DFT results

r2SCAN+U predicts that Cu3(PO4)2 (R3) (remark: Some of its fitted couplings may be false, so none of these values can be relied on) has a paramagnetic Curie–Weiss temperature of -10 K.
HSE06 gives Z-phase NbCrN (+2% [001] uniaxial strain, lateral dimensions fixed) a lowest q = 0 optical phonon frequency ν_opt (minus sign if imaginary) of 143.5 1/cm.